We ran rVV10 on Ti2Zr3S4Se6 (P3m1) and found that its theoretical density is 4.597 g/cm^3, its average nearest-neighbour interatomic distance is 2.608 Å, its cell parameter a is 3.682 Å, its lattice constant c is 29.89 Å and its mean bond length between the Zr site and its 6 nearest neighbours is 2.660 Å.
We ran r²SCAN on rhombohedral La3 O6 Y1 (R-3, No. 148) and found that its theoretical density is 5.71 g/cm^3, its E_compound − E_competing phases is 4 meV per atom and its cohesive energy (E_coh) is 7.02 eV/atom.
We ran r²SCAN on rhombohedral ordered Cs0.5K0.5OsF6 (R-3m, No. 166) and found that its theoretical density is 4.860 g/cm^3, its average nearest-neighbour interatomic distance is 2.030 Å, its cell parameter a is 7.796 Å, its lattice constant c is 15.20 Å, its avg. distance from Cs to its 12 NNs is 3.133 Å and its avg. distance from K to its 12 NNs is 2.930 Å.
We ran r²SCAN on trigonal Au1 Mn2 Ti3 (P-3m1, No. 164) and found that its theoretical density is 7.83 g/cm^3, its cohesive energy (E_coh) is 4.18 eV/atom and its N(E_F) is 0.98 per eV per atom.